Computed values

Within DFT-PBEsol, CaTi2Ge2O9 (R-3c) is found to have a formation enthalpy of -2.51 eV/atom.
Al2SeSCl2 (Cm) was studied in r2SCAN+rVV10 shifted to the HSE06 gap, where its direct absorption onset at α = 1 μm⁻¹ equals 4.81 eV, its calculated optical absorption onset relative to E$_{g}$ equals 0.28 eV, its direct absorption onset at α = 10 μm⁻¹ equals 5.68 eV, its linear absorption coefficient (direct transitions, 589 nm) equals 0.00 per μm and its ideal solar conversion efficiency of a 0.5 micron thick PV cell without phonon-assisted absorption equals 0.0 %.
Within r2SCAN+U, MnAg$_{3}$I$_{2}$F$_{6}$ (C2/m) is found to have an electric field gradient (EFG) V$_{zz}$ at manganese nuclei of 0.46 ×10²¹ V/m², a η$_{Q}$(Mn) of 0.17, a magnitude of C$_{Q}$(Mn) of 3.67 MHz, a position of the highest-frequency peak in the manganese NQR spectrum of 1.10 MHz, an electric field gradient (EFG) V$_{zz}$ at iodine nuclei of -30.5 ×10²¹ V/m² and a η$_{Q}$(I) of 0.11.
Within hybrid DFT (HSE06), B2 plutonium monotelluride is found to have a calculated spin-resolved band gap (one channel) of 1.22 eV.
FeY$_{2}$C$_{4}$ (Ibam) was studied in DFT (r2SCAN), where its C44 equals 55.7 GPa, its C55 equals 75.3 GPa and its C66 equals 44.4 GPa.
Within HSE06+SOC, holes in Ga$_{2}$MgTeO$_{6}$ (C2/c) is found to have a thermoelectric power (TEP) at 600 K with doping of 1e+18 per cubic centimetre of 809 μV/K, a thermoelectric power (TEP) at 600 K with doping of 1e+19 per cubic centimetre of 610 μV/K, a thermoelectric power (TEP) at 600 K with doping of 1e+20 per cubic centimetre of 412 μV/K and a thermoelectric power (TEP) at 600 K with doping of 1e+21 per cubic centimetre of 213 μV/K.
Within r2SCAN+rVV10, KHSO5·H2O (C2/c) is found to have an electric field gradient (EFG) V$_{zz}$ at potassium nuclei of 0.71 ×10²¹ V/m², a η$_{Q}$(K) of 0.28, a magnitude of C$_{Q}$(K) of 1.03 MHz, a position of the highest-frequency peak in the potassium NQR spectrum of 0.522 MHz, an electric field gradient (EFG) V$_{zz}$ at sulfur nuclei of 6.08 ×10²¹ V/m² and a η$_{Q}$(S) of 0.16.
Within SevenNet-0 (machine-learned potential), ordered Zr$_{0.8}$Ti$_{0.2}$N (C2/m) is found to have a lowest optical phonon frequency at Γ (imaginary shown as negative) of 112.8 cm^-1.
Within DFT-PBEsol, Cu$_{2}$Sr$_{2}$O$_{5}$ (Pbam) is found to have a calculated energy band gap of 0.00 eV.
AgPd5Al4 (P4/mmm) was studied in r2SCAN+rVV10, where its formation enthalpy equals -0.78 eV/atom.
SnPdCa$_{2}$ (P4/mmm) was studied in DFT-PBEsol, where its mean atomic volume equals 23.9 Å^3/atom.
Within r2SCAN+U, Rb2NiO2 (I4/mmm) is found to have a maximum integrated spin magnetization within an atomic sphere of 1.35 μ_B.
K4PtO4 (I4/m) was studied in DFT (r2SCAN), where its local magnetic moment on Pt equals 0.65 μ_B and its local magnetic moment on O equals 0.26 μ_B.
NiNb$_{2}$O$_{6}$ (nickel niobate) (P4$_{2}$/mnm) was studied in HSE06, on the structure from r2SCAN+U, of the electrons alone, at long wavelengths, where its refraction index equals 2.340 and its optical anisotropy Δn equals 0.110.
Within r2SCAN+rVV10, V(110) on AlF3(01−12) (rhombohedral trifluoride structure) (remark: this method failed a lab check: a work of adhesion's change between two substrates) is found to have an interface separation energy of 1.10 J/m², a metal–substrate work of adhesion W$_{a}$ (not exceeding 2σ_metal) of 1.10 J/m² and a contact angle θ of 128 deg.
a monoclinic SrBi$_{2}$O$_{4}$(100)/hexagonal LiO(11$\bar{2}$0) stack was studied in r2SCAN+rVV10, where its work of separation per unit area equals 0.48 J/m², its minimum interfacial distance equals 1.98 Å and its interface dipole equals -0.37 eV.
Within DFT (r2SCAN), ZnCu$_{3}$Ca$_{2}$Si$_{4}$ (P$\bar{4}$m2) is found to have a formation enthalpy of -0.37 eV/atom.
Within HSE06+SOC, ordered Hg$_{0.5}$Cd$_{0.5}$Se (Pmn2$_{1}$) is found to have a thermoelectric power of the undoped crystal parallel to the a axis at 300 K of -737 μV/K, a thermoelectric power of the undoped crystal parallel to the a axis at 600 K of -389 μV/K, a thermoelectric power of the undoped crystal parallel to the a axis at 900 K of -261 μV/K, an undoped b-axis Seebeck coefficient at 300 K of -803 μV/K, an undoped b-axis Seebeck coefficient at 600 K of -408 μV/K and an undoped b-axis Seebeck coefficient at 900 K of -276 μV/K.
Within DFT (r2SCAN), RhZrHfSc (P4mm) is found to have a reflectance (λ = 450 nm) of 47 %, a reflectance (λ = 550 nm) of 55 %, a reflectance (λ = 633 nm) of 56 % and a reflectance (λ = 650 nm) of 56 %.
Within DFT (LDA), AlPdCuZr (F$\bar{4}$3m) is found to have a formation enthalpy of -0.63 eV/atom.
YSc2MgZn4 (R-3m) was studied in DFT (r2SCAN), where its bulk modulus B$_{0}$ equals 70 GPa.
Within DFT (r2SCAN), ZrIrSn (F-43m) is found to have a per-atom electron population of the occupied Sn(5p) states of 2.9 and an E$_{F}$-referenced center of mass of the occupied Sn 5p partial DOS of -2.60 eV.
Within DFT (r2SCAN), Ga$_{7}$AuBa$_{2}$ (P4mm) is found to have a width of the hyperbolic frequency range of 0.00 eV and a mean interband ε″ (800–2500 nm) of 33.
Conduction electrons in Au$_{2}$MgF$_{8}$ (P2$_{1}$/c) was studied in r2SCAN+SOC, where its thermoelectric power (TEP) at 300 K with doping of 1e+18 per cubic centimetre equals -718 μV/K, its thermoelectric power (TEP) at 300 K with doping of 1e+19 per cubic centimetre equals -519 μV/K, its thermoelectric power (TEP) at 300 K with doping of 1e+20 per cubic centimetre equals -321 μV/K and its thermoelectric power (TEP) at 300 K with doping of 1e+21 per cubic centimetre equals -128 μV/K.